DFT results

CsCo2AsBr8 (R-3) was studied in r2SCAN+U+rVV10, where its m_e* equals 11.00 m_0.

Within r2SCAN+rVV10, YAgSe2 (P3m1) is found to have a m_e* of 0.88 m_0.